Ba4RhO6 [R-3c, rhombohedral], (10-11) facet, terminated by half a plane of Ba over O, from the bulk band edges; r²SCAN (remark: The ionisation energy lies outside the usual range, so it may be wrong); surface ionisation energy: 1.7 eV
cubic K2TeBr6 [Fm-3m]; r2SCAN+rVV10; shear modulus μ: 8 GPa; elastic modulus: 22 GPa
Ba4SrAu2O8 [I4/mmm, tetragonal]; HSE06; theoretical VBM–CBM gap: 2.8 eV
Mg14CoFeO16 [P4/mmm, tetragonal]; r2SCAN+U; shear modulus μ: 122 GPa; elastic modulus: 296 GPa; transverse contraction ratio: 0.21; mass per unit volume: 3.93 g/cm³; K: 169 GPa; universal elastic anisotropy index: 0.12
NbNiRhZn [F-43m, cubic]; r²SCAN; number of electrons in occupied 3d states per Zn atom: 9.9; occupied Zn 3d band center relative to the valence band maximum: -7.26 eV
NbRhPt2 [P4/mmm, tetragonal]; r²SCAN; ρ × λ (worst axis): 29.5 ×10⁻¹⁶ Ω m²
BP (110) with an YOF (0001) overlayer, fit 3; r2SCAN+rVV10 with HSE06 band edges; VBO (YOF − BP): -2.70 eV; CBO (YOF − BP): 2.01 eV
NaGaCl3Br [Cm], -3.6% uniaxial strain along [010]; r²SCAN; maximum first-shell bond length around bromine: 2.329 Å